| crystal | symmetry | case | method | remark | result |
|---|---|---|---|---|---|
| Ga$_2$TeSe$_2$ | Cc | - | r²SCAN+rVV10 | - | C11 59.7 GPa; C12 16.7 GPa; C13 14.0 GPa; C22 46.6 GPa; C23 20.3 GPa; C33 88.7 GPa |
| ZrScAsP | P4/mmm | - | r2SCAN meta-GGA | - | ε$_2$^inter(3 eV) 12; ε$_2$^inter(5 eV) 9.8 |
| Ba3CoNb2O9 | P-3m1 | (10-12) surface | r2SCAN meta-GGA | - | surface energy γ 1.09 J m-2 |
| YNaK$_2$Cl$_6$ | R-3 | ε$_{biax}$ = +3% in the (0001) plane | TASK | - | computed smallest valence-to-conduction band gap at the same k-point 6.935 eV |
| rutile GeO$_2$ | - | Ag interstitial migration, q=+2, unpaired electrons: 1 | RPA+ on r²SCAN's orbitals | this method missed its lab check | migration barrier along [0 0 1] 0.31 eV |
| Zn$_3$Ag$_6$Ba$_2$ | P-62m | - | r2SCAN meta-GGA | - | Bader volume averaged over Ba sites 27.3 Å^3; Bader volume averaged over Ag sites 23.8 Å^3; Bader volume averaged over Zn sites 19.6 Å^3 |
| WCr$_4$F$_{12}$ | I4/mmm | - | r²SCAN+U | - | shortest Cr–F bond length 1.94 angstrom; shortest W–F bond length 2.09 angstrom |
| Ca$_4$SiAs | P4/mmm | - | r2SCAN meta-GGA | - | σ$_{abs}$/V for a small spherical nanoparticle in water at λ = 400–700 nm 9.3 μm²/μm³; σ$_{abs}$/V for a small spherical nanoparticle in water at λ = 700–1350 nm 2.4 μm²/μm³ |
| Tl2USnSe4 | P2/m | - | r²SCAN+rVV10 | - | hull distance 8 meV per atom; cohesive energy E$_c$ 4.01 eV atom⁻¹; density 7.59 g/cm3 |
| Pt$_2$NiSc | P4/mmm | - | r2SCAN meta-GGA | - | V$_{zz}$(Sc) -1.19 ×10²¹ V/m²; EFG asymmetry (Sc) 0.00; Sc NQCC (absolute value) 6.35 MHz; Sc NQR frequency ν$_{NQR}$ (highest line) 1.36 MHz; V$_{zz}$(Ni) 1.89 ×10²¹ V/m²; EFG asymmetry (Ni) 0.00 |
| InBi$_2$AgS$_5$ | Cmc2$_1$ | - | r²SCAN shifted to the HSE06 gap | - | n(0) 2.96; optical dielectric constant 8.75; refractive index n (λ = 589 nm) 3.34; long-wavelength birefringence 0.149; double refraction for 589 nm light 0.191; direct absorption onset at α = 1 μm⁻¹ 2.40 eV |
| La2YFe4Rh2Si6 | I4/mmm | - | r2SCAN meta-GGA | - | ΔE$_f$ -0.72 eV atom⁻¹ |
| PtLa$_6$As$_2$Se$_3$ | C2/m | - | r²SCAN+rVV10 | - | ΔE$_f$ -1.95 eV atom⁻¹ |
| Fe$_2$As | Amm2 | - | r2SCAN meta-GGA | - | density 7.74 g/cm3; ΔE vs. competing phases 110 meV per atom; cohesive energy E$_c$ 4.03 eV atom⁻¹; total DOS at the Fermi energy 0.44 per eV per atom |
| V$_4$TaZr | Cm | - | HSE06 hybrid DFT | - | DOS within ~0.4 eV of E$_F$ 1.181 states/eV per atom |
| SiPN$_3$ | Cc | temp. 300 K | r2SCAN meta-GGA | - | lattice thermal conductivity (κ$_l$) along [100] 98 W/mK; lattice thermal conductivity along the b axis 88 W/mK; κ$_L$,c 100 W/mK |
| Pb$_4$Mg$_2$Sc$_3$Li$_3$ | P-43m | temperature: 300, grain: 50 | Boltzmann equation in PET-MAD, on a structure that the potential relaxed and DFT didn't | - | mean LTC at room temperature (phonon Boltzmann equation, machine-learned force field) 6.61 W/mK; largest principal value of the lattice thermal conductivity tensor at room temperature (machine learning interatomic potential, phonon BTE) 6.61 W/mK; MLIP-BTE phonon thermal conductivity at room temperature, minimised over all directions 6.61 W/mK; κ$_{ph}$ anisotropy ratio (max/min, 300 K, MLFF + BTE) 1.00; directionally averaged lattice thermal conductivity κ$_L$ of the isotopically pure crystal at room temperature from the phonon BTE with an ML potential 6.68 W/mK; average fractional linewidth Γ/ω at room temperature from the phonon BTE with an ML potential 1.20 % |
| Tm$_2$PmCs$_3$S$_6$ | C2/m | - | r²SCAN+rVV10 | - | ΔE$_f$ -2.16 eV atom⁻¹ |
| ZnMn$_2$Ge | P4/mmm | - | r2SCAN meta-GGA | - | total magnetic moment per atom 0.00 μB per atom |
| Sn$_2$YLa$_2$ | P4/mbm | - | r2SCAN meta-GGA | - | logarithmic derivative of the magnetic moment with respect to volume -0.04; bulk modulus B 58.4 GPa |
| black P | Cmce | strained +3% in shear between [100] and [001] | optPBE-vdW | - | strain energy E$_s$ 3.012 meV per atom; σ$_{shear}$ 1.551 GPa |
| RuFr2Br6 | Fm-3m, no. 225 | - | r²SCAN+rVV10 | - | computed direct band gap 0.44 eV |
| SnNi$_3$ | P6$_3$/mmc | - | r2SCAN meta-GGA | - | ħω_max 34 meV |
| Zn$_2$RhY$_3$ | Cmmm | - | r2SCAN meta-GGA | - | mean Bader charge on yttrium atoms 1.53 e; mean Bader charge on rhodium atoms -2.03 e; mean Bader charge on zinc atoms -1.28 e |
| PaSc$_2$Tl$_3$S$_6$ | C2/m | - | HSE06 hybrid DFT | - | computed energy gap 0.00 eV |
| Re$_3$N | P-6m2 | - | PBEsol + spin-orbit coupling | - | plasma frequency along the a axis 5.6 eV; plasma energy along the c axis 6.9 eV |
| Ag12TeO7 | R-3 | - | r2SCAN meta-GGA | - | O 2p orbital occupancy per atom 5.1; band center ε_2p − E$_F$ of occupied O states -3.64 eV |
| Zn$_2$Ag$_2$ZrSr | P-3m1 | - | PET-OMAD-S (machine-learned potential) | - | ΔE$_f$ -0.20 eV atom⁻¹ |
| Ta$_2$Ca$_2$O$_7$ | C2/m | - | HSE06 hybrid DFT | - | computed energy gap 6.28 eV |
| Rb2Li2CaZnSe4 | C222 | +1.12% shear strain between [010] and [001] | r2SCAN meta-GGA | without LO-TO splitting | top zone-centre optical mode 400 cm^-1 |
| Ca2CdSb2 | Pnma | - | HSE06 hybrid DFT | - | computed energy gap 0.78 eV |
| SnAuPd$_2$ | Fm-3m | - | vdW-DF3-opt2 | - | volume 16.8 Å³/atom |